Computed values

| formula | space group | system | functional | calculated band gap [eV] | lab value |
|---|---|---|---|---|---|
| LiBF₄·H₂O | Pnna, No. 52 | - | hybrid DFT (HSE06) | 9.42 | - |
| SnPt₂U | P6₃/mmc, No. 194 | (112̄0) face, slab thickness = 8.3 Å | DFT (PBEsol) | 0.00 | bulk SnPt2U (ZrPt2Al type, P63/mmc): band gap = 0 eV (a metal, no gap) |
| SnMnAgSe₄ | Imma, No. 74 | - | hybrid DFT (HSE06) | 0.00 | - |
| antifluorite potassium chlorostannate | - | - | PBE0 | 4.51 | - |
| spinel Sn3N4 | Fd-3m | on the r2SCAN structure | r²SCANh | 1.57 | band gap = 1.6 eV (γ, spinel, direct, approximate) |
| GaPtYCa | Amm2, No. 38 | - | hybrid DFT (HSE06) | 0.00 | - |
| FeV₂Si | Ama2, No. 40 | - | DFT (r2SCAN) | 0.00 | - |
| Ba3AlAs3 | Pnma | - | hybrid DFT (HSE06) | 1.00 | - |
| KAgZrSe3 | Cmcm | - | hybrid DFT (HSE06) | 1.09 | - |
| HgBeS₂ | Pmn2₁, No. 31 | (010) face, slab thickness = 22.9 Å | hybrid DFT (HSE06) | 2.04 | - |
| WTiP₂ | P6̄m2, No. 187 | - | DFT (r2SCAN) | 0.00 | - |
| Mo₈W₂Nb | C2/m, No. 12 | (110) face, slab thickness = 8.3 Å | hybrid DFT (HSE06) | 0.00 | - |